CdSn3O4 (Pm-3m)
functional: PET-OMat-S (machine-learned potential)
volume of the conventional unit cell: 127.9 Å³
number of atoms in the cell: 8
volume per atom: 15.98 Å³